DFT results

DFT (r2SCAN) run on CaPd₄Al₃ in #166 finished: L* = 85, redness (a*) = -2, CIE b* = 14, CIELAB chroma C* = 14
DFT (r2SCAN) run on AgRuTeO₆ in #163, at a temperature of 600 K finished: κL along a in a single 100 nm grain = 3.3 W/(m·K), intragranular κ_lat along the b axis (grain size 100 nm) = 3.3 W/(m·K), lattice thermal conductivity along the c axis within a single 100 nm grain = 0.81 W/(m·K)
DFT (r2SCAN) run on Ca₂Au₂Pb in #127 finished: absorption cross section per unit volume of a small sphere in water from 400 to 700 nm = 25 μm²/μm³, absorption cross section per unit volume of a small sphere in water from 700 to 1350 nm = 4.8 μm²/μm³
DFT (r2SCAN) run on La2IrAu in R-3m finished: density of states at the Fermi level = 0.41 per eV per atom
hybrid DFT (HSE06) run on AuCu4 in I4/mmm finished: E_f = 0.0 eV per atom
DFT (r2SCAN) run on ScTiB₄ in #71 finished: L* = 75, redness (a*) = -3, CIE b* = 1, CIELAB chroma C* = 3
Meep, on r²SCAN run on Ni₅Zn₃ in #65 finished: WGP extinction ratio at 365 nm = 20.7 dB, wire-grid polarizer transmittance at 365 nm = 64 %
DFT (r2SCAN) run on BiRe2O6 in C2/c finished: absolute value of eQV_zz/h at the rhenium nucleus = 239 MHz, highest ν_NQR(Re) = 66.6 MHz
r²SCAN + spin-orbit coupling run on BiInS₂ in #166 (remark: The undoped crystal's own electrons and holes change the coefficient by 10 μV/K or more up to 10²¹ per cm³ at 300 K, up to 10²¹ at 600 K and up to 10²¹ at 900 K, and the second set's often at heavier doping and lower temperature too. Those values, of which some even have their sign reversed, hang on the overlap, and on giving electrons and holes the same relaxation time. r2SCAN can close a real gap. HSE06 gives these bands no gap) finished: thermopower of the undoped material at 300 K assuming DOS-proportional scattering = 0 uV/K, thermopower of the undoped material at 900 K assuming DOS-proportional scattering = 1 uV/K
DFT (r2SCAN) run on americium (Am) in #225 finished: density of states at the Fermi level = 1.01 per eV per atom
r²SCAN+rVV10 run on CuTaS₃ in #11 finished: electric field gradient (EFG) Vzz at copper nuclei = 3.84 ×10²¹ V/m², ηQ(Cu) = 0.21, absolute value of eQV_zz/h at the copper nucleus = 20.4 MHz, highest ν_NQR(Cu) = 10.3 MHz, electric field gradient (EFG) Vzz at tantalum nuclei = 11.5 ×10²¹ V/m², ηQ(Ta) = 0.42
hybrid DFT (HSE06) run on CsSbH in #12 finished: calculated band-gap energy = 1.0 eV